Compound & Symmetry & Theory & Remark & Result \\
\hline
Br$_{8}$Cs$_{6}$Ra & R$\bar{3}$ & r²SCAN+rVV10 & - & cell volume (hexagonal axes, Z = 3) 2033 Å³ \\
2H delafossite CuInO$_{2}$ & - & DFT-PBEsol & - & cell volume 109.5 Å³; number of atoms in the cell 8 \\
Ga$_{5}$InSb$_{6}$ & P3m1 & DFT-PBEsol & - & cell volume (Z = 1) 354.5 Å³; volume per atom 29.54 Å³ \\
BaCl$_{8}$Sn$_{2}$V & P$\bar{1}$ & r²SCAN+U+rVV10 & - & cell volume (12 atoms) 315.1 Å³ \\
AlSF & P4/nmm & PET-OMat-S (machine-learned potential) & doubtful: it relaxed to a cell whose proportions differ from the given one's by over 8% & cell volume (6 atoms) 93.47 Å³ \\
C14 TiZn$_{2}$ & - & DFT-r2SCAN & - & cell volume (Z = 4) 177.1 Å³ \\
Cl$_{3}$Cs & R$\bar{3}$m & DFT-r2SCAN & - & cell volume (hexagonal axes) 590.1 Å³; number of atoms in the cell 12 \\
MgNiO$_{9}$P$_{2}$Ti & Pnma & r²SCAN+U & - & cell volume (Z = 4) 650.7 Å³ \\
Li$_{4}$NbO$_{12}$Ta$_{3}$ & Im$\bar{3}$m & DFT (LDA) & - & cell volume 481.1 Å³; number of formula units Z 2 \\
FeV$_{4}$W$_{3}$ & Im$\bar{3}$m & PET-OMAD-S (machine-learned potential) & - & cell volume 216.8 Å³; number of formula units Z 2 \\
CoMo$_{2}$Ru & P4/mmm & MACE-MPA-0 (machine-learned potential) & - & cell volume (4 atoms) 55.88 Å³ \\
Sr2Ca2Sb2O & I4/mmm & r²SCAN+rVV10 & - & cell volume (Z = 2) 383.5 Å³; volume per atom 27.39 Å³ \\
Nb$_{3}$Ru & Pm$\bar{3}$n & DFT-PBEsol & - & cell volume (8 atoms) 132.5 Å³ \\
Al$_{3}$Ga$_{3}$N$_{2}$Sb$_{4}$ & P3m1 & DFT-r2SCAN & - & cell volume 275.2 Å³; number of formula units Z 1; volume per atom 22.93 Å³ \\
Cu$_{4}$LaPt & P$\bar{6}$m2 & DFT-r2SCAN & - & cell volume (Z = 1) 97.16 Å³; volume per atom 16.19 Å³ \\
perovskite CaH$_{3}$Ni & - & DFT-r2SCAN & - & cell volume 42.85 Å³; number of atoms in the cell 5 \\
O$_{3}$PbZr & Amm2 & MACE-MPA-0+D3(BJ) (machine-learned potential) & - & cell volume 149.5 Å³; number of atoms in the cell 10 \\
anatase O$_{2}$Ti & I4$_{1}$/amd & vdW-DF & - & cell volume 144.0 Å³; number of formula units Z 4; volume per atom 12.00 Å³ \\
Ba$_{2}$PtSi$_{3}$ & Fmmm & DFT-r2SCAN & - & cell volume (48 atoms) 1227 Å³ \\
Sr2SiN2F2 & P-3m1 & PET-MAD-S 1.6 (machine-learned potential) & - & cell volume (7 atoms) 129.6 Å³ \\
Ba$_{4}$OSb$_{2}$ & Cmcm & SCAN & - & cell volume (28 atoms) 1019 Å³ \\
AsGaIn$_{2}$P$_{2}$ & P3m1 & GFN1-xTB (tight binding) & - & cell volume 151.4 Å³; number of formula units Z 1 \\
Ba3SrZr2Pb2O12 & I4mm & SevenNet-0 (machine-learned potential) & - & cell volume 629.9 Å³; number of formula units Z 2 \\
BiGaPd$_{3}$S$_{2}$ & R$\bar{3}$m & DFT-PBE & - & cell volume (hexagonal axes, Z = 3) 407.6 Å³ \\
OSSrZn & P6$_{3}$mc & r²SCAN+rVV10 & - & cell volume (Z = 2) 151.4 Å³ \\
Al3In2As3Sb2 & Cm & PET-MAD-S 1.6 (machine-learned potential) & - & cell volume (20 atoms) 552.5 Å³; volume per atom 27.63 Å³ \\
wurtzite AlP & P6$_{3}$mc & PET-OMat-S (machine-learned potential) & - & cell volume 83.55 Å³; number of atoms in the cell 4; volume per atom 20.89 Å³ \\
Nd$_{2}$PtCu & #38 & DFT-r2SCAN & - & cell volume (8 atoms) 192.5 Å³ \\
Ga$_{2}$Nb$_{3}$Ta & Amm2 & PET-OMAD-S (machine-learned potential) & - & cell volume (12 atoms) 202.0 Å³ \\
HfAl$_{4}$GeSb & #129 & DFT-r2SCAN & - & cell volume 260.4 Å³; number of atoms in the cell 14; volume per atom 18.60 Å³ \\
GaRh$_{6}$Zn$_{5}$ & Cmmm & DFT-r2SCAN & - & cell volume (Z = 2) 319.4 Å³ \\
Cl$_{2}$FLa & C2/c & DFT-r2SCAN & - & cell volume (16 atoms) 385.4 Å³ \\